Computed values

Compound, Symmetry, Method, Remark, Result
HoLa2O4Cl, "P4/mmm, #123", GGA-PBEsol, another spin order may be lower, magnetic moment per formula unit 4.0 μB
SrHf8C2N8, "P2/c, #13", r²SCAN, -, net magnetic moment 0.00 μB per formula unit
TiSiSe, "P4/nmm, #129", r2SCAN+rVV10, -, net magnetic moment 0.00 μB per formula unit
TiIrCoCu, Pmmm, BLYP, another spin order may be lower, magnetic moment 0.64 μB/formula unit
Ba2HfTiO6, "P4/mmm, #123", r²SCAN, -, net magnetic moment per formula unit 0.00 μB
TiCo8, "I4/mmm, #139", SOGGA, -, net moment 10.43 μB/formula unit
SmRu2Ge2, I4/mmm, r2SCAN+SOC, other calculations of this phase find no net moment, magnetic moment per formula unit 5.62 μB
Fe4GaZn, "P-1, #2", HSE, another spin order may be lower, magnetic moment per formula unit 11.03 μB
Tl2SiSe3, "P-1, #2", r2SCAN+rVV10, -, total magnetic moment per formula unit 0.00 μB
CaNdMnTiO6, "Pc, #7", r²SCAN, 4f moments left out, net magnetic moment 0.00 μB/formula unit
NaIn2UBr8, "P2/m, #10", r2SCAN+rVV10, -, net magnetic moment 0.00 μB/formula unit
Mn2Co21B6, Fm-3m, r²SCAN, -, total magnetic moment per formula unit 36.26 μB
Mg3NiO4, "Cmmm, #65", r²SCAN, other calculations of this phase find no net moment, net moment per formula unit 2.0 μB
YTeBr, "Pmmn, #59", r2SCAN+rVV10, -, magnetic moment per formula unit 0.00 μB
VSi2O6, "C2/c, #15", r2SCAN+rVV10, -, magnetic moment per formula unit 1.00 μB
Ga2Al4O9, "P-3c1, #165", r2SCANh, -, net moment 0.00 μB/formula unit